When a vacancy on the F sublattice (VF) in K2AlF5·H2O in #63 (site 8e at 0.2 0 0) is calculated with r2SCAN with HSE06 band edges, the ZPL energy for hole capture by the 0 charge state is 6.36 eV, the relaxation energy for hole capture in charge state 0 is 2.38 eV, the mean phonon energy Eph for capture of a hole by the 0 charge state is 58 meV, the lower bound to the Huang-Rhys S factor for hole capture at a centre in charge state 0 is 41.0, the classical hole capture barrier from the configuration coordinate diagram (initial charge 0) is 1.66 eV and the vertical emission energy for radiative hole capture by the 0 state is 3.98 eV.

When a N atom occupying a Se lattice site (NSe) in Ba4 S3 Se1 in #65 is calculated with r2SCAN+rVV10 with HSE06 band edges, the ZPL energy for hole capture by the -1 charge state is 1.89 eV, the relaxation energy for hole capture in charge state -1 is 0.65 eV, the mean phonon energy Eph for capture of a hole by the -1 charge state is 17 meV, the lower bound to the Huang-Rhys S factor for hole capture at a centre in charge state -1 is 38.4, the classical hole capture barrier from the configuration coordinate diagram (initial charge -1) is 0.58 eV and the vertical emission energy for radiative hole capture by the -1 state is 1.23 eV.

When interstitial O in β-MgMoO4 in C2/m is calculated with r2SCAN with HSE06 band edges (remark: further charges may be stable), the ZPL energy for hole capture by the -2 charge state is 3.00 eV, the relaxation energy for hole capture in charge state -2 is 1.39 eV, the mean phonon energy Eph for capture of a hole by the -2 charge state is 32 meV, the lower bound to the Huang-Rhys S factor for hole capture at a centre in charge state -2 is 43.5, the classical hole capture barrier from the configuration coordinate diagram (initial charge -2) is 0.47 eV and the vertical emission energy for radiative hole capture by the -2 state is 1.61 eV.

We ran r2SCAN+rVV10 with HSE06 band edges on a Te atom occupying an I lattice site (TeI) in scandium triiodide (ScI3) in #148 and found that its no-phonon line energy for electron trapping by the defect in charge state 0 is 1.66 eV, its lattice reorganization energy λ (e⁻ capture, initial q = 0) is 0.41 eV, its mean phonon energy ħω for electron capture at q = 0 is 25 meV, its Huang–Rhys factor S (lower bound, electron capture, q = 0) is 16.4, its classical electron capture barrier for charge state 0 is 0.94 eV and its PL band maximum ħω_max for radiative capture of a CBM electron in charge state 0 is 1.25 eV.

We ran r2SCAN with HSE06 band edges on a Co atom occupying a Li lattice site (CoLi) in α-lithium orthoborate (site 4e at 0.01 0.23 0.48) and found that its ZPL energy for hole capture by the 0 charge state is 3.74 eV, its relaxation energy for hole capture in charge state 0 is 1.53 eV, its mean phonon energy Eph for capture of a hole by the 0 charge state is 73 meV, its lower bound to the Huang-Rhys S factor for hole capture at a centre in charge state 0 is 21.1 and its vertical emission energy for radiative hole capture by the 0 state is 2.21 eV.

We ran r2SCAN+rVV10 with HSE06 band edges on Fe on In's site in BiInSe3 in R3m and found that its ZPL energy for hole capture by the -1 charge state is 0.64 eV, its relaxation energy for hole capture in charge state -1 is 0.16 eV, its vertical emission energy for radiative hole capture by the -1 state is 0.48 eV and its emission bandwidth at 300 K for hole capture by a center of charge -1 is 0.21 eV.

When antisite Si on the Cu sublattice (SiCu) in Cu1 La3 Se7 Si1 in #173 is calculated with r2SCAN+rVV10 with HSE06 band edges (remark: further charges may be stable), the no-phonon line energy for electron trapping by the defect in charge state +2 is 1.31 eV, the lattice reorganization energy λ (e⁻ capture, initial q = +2) is 0.26 eV, the mean phonon energy ħω for electron capture at q = +2 is 26 meV, the Huang–Rhys factor S (lower bound, electron capture, q = +2) is 10.0, the classical electron capture barrier for charge state +2 is 1.03 eV and the PL band maximum ħω_max for radiative capture of a CBM electron in charge state +2 is 1.04 eV.

We ran r2SCAN with HSE06 band edges on a Li atom occupying a Zn lattice site (LiZn) in spinel zinc gallate in #227 and found that its no-phonon line energy for electron trapping by the defect in charge state 0 is 3.48 eV, its lattice reorganization energy λ (e⁻ capture, initial q = 0) is 1.08 eV, its mean phonon energy ħω for electron capture at q = 0 is 58 meV, its Huang–Rhys factor S (lower bound, electron capture, q = 0) is 18.7, its classical electron capture barrier for charge state 0 is 1.34 eV and its PL band maximum ħω_max for radiative capture of a CBM electron in charge state 0 is 2.40 eV.